Computed values

N2 Pu2 Te1 [I4/mmm] by DFT-r2SCAN -> V$_{zz}$(N) -0.80 ×10²¹ V/m², EFG asymmetry parameter η at the N site 0.38, N quadrupolar coupling magnitude 0.397 MHz, frequency of the uppermost N NQR line 0.336 MHz, V$_{zz}$(Te) -3.23 ×10²¹ V/m², EFG asymmetry parameter η at the Te site 0.33
As3 Sb4 [R$\bar{3}$m] by DFT-HSE06 -> theoretical SOC-corrected band gap 0.00 eV
Bi8 Ni1 Rh2 Zn1 [I4/mmm] by HSE03 -> theoretical VBM–CBM gap 0.0 eV
Ba1 P2 Sn2 [P4$_2$mc] by DFT-r2SCAN -> B$_0$ 39 GPa
Ir(001) on SrMoO4(112) (scheelite structure) by r2SCAN+rVV10 (remark: this method failed a lab check: a work of adhesion's change between two substrates) -> work of separation W$_{sep}$ 0.990 J m-2, adhesion work (no more than twice the surface energy of the metal) 0.990 J m-2, contact angle θ 136 °
P-3m1 CaMg2Bi2(0001) on P63/mmc WS2(0001) by r2SCAN+rVV10 -> work of separation W$_{sep}$ 0.391 J m-2, shortest interfacial contact distance 2.79 angstrom, interface dipole Δ -0.324 eV
MgLaNi2P2 [P-3m1] by vdW-DF-C09 -> atomic volume 16 Å³/atom
non-crystalline silicon-tellurium (18 at.% Si and 82 at.% Te) by r2SCAN+rVV10 (remark: a learned potential made the glass; its conductivities tend to be high) -> k$_{min}$(300 K) in the Cahill-Pohl model 0.22 W/mK, Cahill-Pohl minimum thermal conductivity at high temperature 0.23 W/mK, longitudinal acoustic (LA) sound velocity v$_{LA}$ 2.15 km/s, transverse speed of sound 1.16 km/s
orthorhombic beryllium silicon nitride(320) surface [Pna2$_1$] by r2SCAN+rVV10 (remark: may be polar) -> specific surface energy 3.0 J m-2
thallium tetracyanoborate (TlBC$_4$N$_4$) [I4$_1$/a] by DFT-r2SCAN -> distance to the convex hull 487 meV atom⁻¹, cohesive energy (E$_{coh}$) 5.58 eV atom⁻¹, density 2.98 g/cm^3, energy of formation including the spin-orbit interaction 0.227 eV atom⁻¹ [experiment: density 2.895 g/cm³ (tetragonal, calculated from X-ray cell)]
ordered HgAl$_{0.5}$Ga$_{1.5}$Se$_2$Te$_2$ [C2] by PET-OMAD-S (machine-learned potential) -> B$_0$ 32 GPa
In1 S3 Sb1 [Cmc2$_1$], uniaxial strain ε = -1.2% along [010] by PBEsol+D3(BJ) -> atomic volume 22 Å³/atom